Calculated properties

r²SCAN gives Cu5NiIr (Cm) a conventional cell volume of 165.2 Å³, a number of atoms in the cell of 14 and a volume per atom of 11.80 Å³.
r²SCAN gives InPdF6 (P2/c) a conventional cell volume of 221.3 Å³ and a number of formula units Z of 2.
LDA predicts that Sc2Cu3 (I4/mmm) has a conventional cell volume of 148.8 Å³ and a number of atoms in the cell of 10.
rVV10 gives AlNi5 (Cmmm) a conventional cell volume (12 atoms) of 135.8 Å³.
r²SCAN gives MoTi (Pm-3m) a conventional cell volume (2 atoms) of 31.34 Å³.
PET-OMat-S (machine-learned potential) predicts that Ta2Nb3N5 (P-6m2) has a conventional cell volume (10 atoms) of 110.4 Å³.
r²SCANh gives NiSrF6 (R-3m) a conventional cell volume (hexagonal axes) of 287.6 Å³ and a number of atoms in the cell of 24.
r²SCAN predicts that Cs2KAsI6 (Fm-3m) has a conventional cell volume of 1899 Å³ and a number of formula units Z of 4.